When rhombohedral HfNNbSi (space group No. 160) is calculated with DFT-PBEsol, the unit cell volume (hexagonal axes, Z = 3) is 170.4 Å³.
We ran rev-vdW-DF2 on trigonal Hf₂SSe₇V₂ (space group No. 156) (remark: doubtful: the cell isn't fully relaxed) and found that its conventional cell volume (12 atoms) is 264.1 Å³.
When orthorhombic Cs₂InNaP₂ (space group No. 72) is calculated with r2SCAN+rVV10, the cell volume V (24 atoms) is 735.4 Å³ and the volume per atom is 30.64 Å³.
When tetragonal C₅Ta₄Zr (space group No. 139) is calculated with DFT-PBEsol, the unit cell volume is 224.9 Å³, the number of formula units Z is 2 and the volume per atom is 11.24 Å³.
We ran DFT (r2SCAN) on In3GaP4 (space group R3m) and found that its unit cell volume (hexagonal axes) is 584.6 Å³ and its number of formula units Z is 3.
We ran MACE-MPA-0 (machine-learned potential) on hexagonal AgCo (space group No. 187) and found that its unit cell volume is 29.46 Å³, its number of formula units Z is 1 and its volume per atom is 14.73 Å³.
We ran DFT-PBE on cubic GaInN₂ (space group No. 216) and found that its volume of the conventional unit cell (64 atoms) is 890.8 Å³ and its volume per atom is 13.92 Å³.
When zircon O₄ScV is calculated with DFT (r2SCAN), the volume of the conventional unit cell is 281.2 Å³, the number of atoms in the cell is 24 and the volume per atom is 11.72 Å³.
We ran DFT-PBE on orthorhombic B₂IrW₂ (space group No. 71) and found that its cell volume (Z = 2) is 114.8 Å³.
We ran SevenNet-0 (machine-learned potential) on monoclinic InN₆Sc₃Y₂ (space group No. 8) and found that its unit cell volume is 309.0 Å³ and its number of formula units Z is 2.
When monoclinic Ag₂PdSn₄ (space group No. 12) is calculated with r2SCAN+rVV10, the cell volume V (14 atoms) is 308.5 Å³.
When cubic AlMnRh₂ (space group No. 225) is calculated with optB88-vdW, the conventional cell volume (Z = 4) is 220.9 Å³.
We ran DFT (r2SCAN) on cubic As₁₂Co₄Cs (space group No. 204) and found that its cell volume (34 atoms) is 588.9 Å³.
We ran DFT (r2SCAN) on La5Mg4Ga4 (space group I4/m) and found that its volume of the unit cell (26 atoms) is 693.2 Å³ and its volume per atom is 26.66 Å³.
When cubic Ca₄SeTe₃ (space group No. 221) is calculated with MACE-MPA-0 (machine-learned potential), the volume of the unit cell (8 atoms) is 250.3 Å³.
We ran DFT (r2SCAN) on LiLaNBr (space group R3m) and found that its cell volume V (hexagonal axes, Z = 3) is 258.1 Å³ and its volume per atom is 21.51 Å³.
When tetragonal Si₂SrZn₆ (space group No. 123) is calculated with DFT (r2SCAN), the unit cell volume (Z = 1) is 151.9 Å³ and the volume per atom is 16.88 Å³.
We ran MACE-MPA-0+D3(BJ) (machine-learned potential) on monoclinic GeHfO₄ (space group No. 7) and found that its volume of the conventional unit cell is 126.2 Å³ and its number of formula units Z is 2.
When tetragonal NiRu₇ (space group No. 123) is calculated with DFT (LDA), the unit cell volume (Z = 1) is 105.2 Å³.
When tetragonal As₂Ga₅PSb₂ (space group No. 119) is calculated with DFT (r2SCAN), the unit cell volume is 491.5 Å³ and the number of formula units Z is 2.
When rhombohedral GeLa₂Rh₃ (space group No. 166) is calculated with DFT (r2SCAN), the unit cell volume (hexagonal axes, Z = 3) is 341.6 Å³ and the volume per atom is 18.98 Å³.
We ran r2SCAN+rVV10 on rhombohedral S₂SmTl (space group No. 166) and found that its volume of the conventional unit cell (hexagonal axes, Z = 3) is 323.0 Å³.
When monoclinic AlLi₂Se₄Tl (space group No. 5) is calculated with DFT-PBEsol, the cell volume V is 399.1 Å³ and the number of atoms in the cell is 16.
When orthorhombic Pb₄SSeTe₂ (space group No. 47) is calculated with DFT-PBEsol, the conventional cell volume is 243.9 Å³ and the number of formula units Z is 1.
When rhombohedral Co₂In₃MnS₈ (space group No. 166) is calculated with DFT (r2SCAN), the volume of the conventional unit cell (hexagonal axes) is 857.1 Å³, the number of formula units Z is 3 and the volume per atom is 20.41 Å³.
When monoclinic Ga₃In₅Te₈ (space group No. 6) is calculated with DFT-PBEsol, the unit-cell volume is 442.4 Å³ and the number of formula units Z is 1.
We ran hybrid DFT (HSE06) on tetragonal Ge₃WZr₄ (space group No. 140) and found that its unit cell volume (32 atoms) is 585.4 Å³.
We ran DFT (r2SCAN) on rhombohedral BaO₃Ti (space group No. 160) and found that its unit cell volume (hexagonal axes) is 195.5 Å³ and its number of formula units Z is 3.
When rhombohedral ClF₃Sr₂ (space group No. 160) is calculated with PET-MAD-S 1.6 (machine-learned potential), the volume of the unit cell (hexagonal axes) is 359.9 Å³ and the number of formula units Z is 3.
We ran MACE-MPA-0 (machine-learned potential) on AlB2-type ZrB2 (space group P6/mmm) and found that its unit cell volume is 31.32 Å³ and its number of atoms in the cell is 3.
When orthorhombic N₂OTi₂ (space group No. 36) is calculated with DFT-PBE, the cell volume is 333.9 Å³ and the number of formula units Z is 4.
We ran PET-OMAD-S (machine-learned potential) on tetragonal NbO₄Sc (space group No. 88) and found that its volume of the unit cell (24 atoms) is 258.7 Å³.